DFT results

1. In2LaSr [Pmmm, no. 47]: r2SCAN energy above hull 43 meV/atom, cohesive energy 3.20 eV/atom, states at Fermi level 0.47 per eV per atom, unenhanced Sommerfeld coefficient 4.40 mJ/(mol K²), density 5.92 g/cm³
2. arsenic-selenium glass (42 at.% As and 58 at.% Se): r2SCAN+rVV10 (remark: a learned potential made the glass) vibrational entropy at 300 K 5.03 k_B per atom, zero-point energy 26.2 meV/atom
3. TiCoP [Pnma], (010) surface, 7.0 Å film: PBEsol+DMFT electronic heat capacity coefficient γ 7.302 mJ/(mol K²)
4. Ga2Ag2Y [I4/mmm, no. 139]: r2SCAN energy above hull 67 meV/atom, cohesive energy 3.50 eV/atom, states at Fermi level 0.45 per eV per atom, unenhanced Sommerfeld coefficient 5.35 mJ/(mol K²), density 7.54 g/cm³